Simulation summary

Formula; Symmetry; Theory; Remark; Result
MgLi7; P-6m2; PBE; -; "unit cell volume 160.7 Å³; number of formula units Z 1"
BeNaP; P63/mmc; BEEF-vdW; -; "cell volume V 103.4 Å³; number of formula units Z 2"
CuNaO2; C2/m; HSE06; -; "unit cell volume 92.40 Å³; number of formula units Z 2"
MgLiTe2; Amm2; HSE06; -; "unit cell volume 224.4 Å³; number of formula units Z 2"
Bi3LiS5; C2/m; r2SCAN+rVV10; -; "unit cell volume 860.0 Å³; number of formula units Z 4; volume per atom 23.89 Å³"
Zr3TiO8; P-43m; LDA; -; volume of the conventional unit cell (12 atoms) 126.8 Å³
Al2FeNiS5; P2221; r2SCAN+rVV10; -; conventional cell volume (72 atoms) 1205 Å³
Mg2BaP2; Pnma; r2SCAN+rVV10; -; "cell volume (Z = 4) 482.0 Å³; volume per atom 24.10 Å³"
ZrVCN; P4/mmm; PBEsol; doubtful; "unit-cell volume 42.71 Å³; number of formula units Z 1; volume per atom 10.68 Å³"
Pt8Ru; I4/mmm; r2SCAN; -; volume of the conventional unit cell (Z = 2) 274.7 Å³
AlIn4As5; Imm2; SevenNet-l3i5 (machine-learned potential); -; "cell volume V 567.5 Å³; number of formula units Z 2; volume per atom 28.38 Å³"
β-InSe; -; r2SCAN; -; cell volume V (Z = 4) 246.8 Å³
Zn3Mg3S2Se4; Cm; r2SCAN; -; volume of the conventional unit cell (24 atoms) 559.9 Å³
Al4CuRh; P4/mmm; PBE; -; cell volume (Z = 1) 100.9 Å³
SrAg2As2; I4/mmm; PET-OMAD-S (machine-learned potential); -; unit cell volume (Z = 2) 215.4 Å³
AgC4N3; R-3c; r2SCAN; -; "cell volume (hexagonal axes) 648.0 Å³; number of atoms in the cell 48"
Cd4NaP3; R-3m; r2SCAN; -; "unit cell volume (hexagonal axes) 547.2 Å³; number of atoms in the cell 24"
VCa4F10; C2/m; r2SCAN+U; -; "cell volume 390.9 Å³; number of formula units Z 2"
Al4PAsSb2; Ama2; LDA; -; "conventional cell volume 793.2 Å³; number of formula units Z 4; volume per atom 24.79 Å³"
Nb2C; P-3m1; r2SCAN+SOC; -; "conventional cell volume (Z = 1) 42.37 Å³; volume per atom 14.12 Å³"
KAsS2; R-3; r2SCAN+rVV10; -; "cell volume (hexagonal axes, 72 atoms) 1973 Å³; volume per atom 27.40 Å³"
Nb5MoCN5; P3m1; r2SCAN; -; "unit cell volume (12 atoms) 130.0 Å³; volume per atom 10.83 Å³"
Ga2HgTe2Se2; P1; PBEsol; -; "conventional cell volume 199.2 Å³; number of formula units Z 1; volume per atom 28.46 Å³"
Bi2Sr4O; I4/mmm; PBEsol; -; unit cell volume (14 atoms) 430.8 Å³
Cu3Au-type PbPt3; -; optB88-vdW; -; "conventional cell volume 71.48 Å³; number of atoms in the cell 4"
B3AlP2As2; R3m; PET-OMat-S (machine-learned potential); -; "volume of the conventional unit cell (hexagonal axes) 352.1 Å³; number of atoms in the cell 24"
ScF3; Pm-3m; r2SCAN; -; "unit-cell volume 65.48 Å³; number of atoms in the cell 4"
Ni2NbSi2; I4/mmm; BLYP; -; unit cell volume (Z = 2) 136.9 Å³
Cr4MnMgO8; F-43m; r2SCAN+U; -; unit-cell volume (56 atoms) 592.5 Å³
Cs2O2; Immm; r2SCAN; -; cell volume V (8 atoms) 210.4 Å³
BiInY6C2; Fm-3m; SCAN; -; "volume of the conventional unit cell 940.8 Å³; number of formula units Z 4"
ReW3Se8; P-6m2; PBE+D3(BJ); -; unit cell volume (Z = 1) 236.6 Å³